Calculated properties

* AgGaTe2 (space group Ima2): PBEsol E_f -0.17 eV/atom [experiment: AgGaTe2 (I-42d): formation enthalpy -119.6 kJ/mol (298 K, EMF)]